CrNb₁₅O₁₃ in P4/mmm, #123 was studied in r2SCAN+DMFT at 600 K, paramagnetic, where its m*/m_DFT from DMFT equals 1.13, its Sommerfeld parameter γ per f.u. in dynamical mean-field theory (DMFT) equals 26.6 mJ/(mol K²), its instantaneous local moment from dynamical mean-field theory equals 1.8 μB, its long-time μ_loc (DMFT) equals 0.26 μB and its paramagnetic DMFT band gap equals 0.0 eV.
HfTiN in Cmmm, #65 was studied in PBEsol+DMFT at 600 K, paramagnetic, where its m*/m_DFT from DMFT equals 1.10, its Sommerfeld parameter γ per f.u. in dynamical mean-field theory (DMFT) equals 3.8 mJ/(mol K²), its instantaneous local moment from dynamical mean-field theory equals 1.537 μB, its long-time μ_loc (DMFT) equals 0.11 μB and its paramagnetic DMFT band gap equals 0.0 eV.
BiIrO₄ in P2₁/c, #14 was studied in r2SCAN+DMFT at 600 K, paramagnetic, where its m*/m_DFT from DMFT equals 1.32, its Sommerfeld parameter γ per f.u. in dynamical mean-field theory (DMFT) equals 13.3 mJ/(mol K²), its max. local √⟨m_z²⟩ (DMFT) equals 1.48 μB, its maximum single-axis long-lived local moment of the paramagnetic phase from DMFT equals 0.34 μB and its paramagnetic DMFT band gap equals 0.0 eV.
Sr₂La₃Cr₂Ti₂N₁₀ in I4/mmm, #139 was studied in PBEsol+DMFT at 600 K, paramagnetic, where its m*/m_DFT from DMFT equals 1.67, its Sommerfeld parameter γ per f.u. in dynamical mean-field theory (DMFT) equals 33.4 mJ/(mol K²), its max. local √⟨m_z²⟩ (DMFT) equals 2.00 μB, its maximum single-axis long-lived local moment of the paramagnetic phase from DMFT equals 0.84 μB and its paramagnetic DMFT band gap equals 0.0 eV.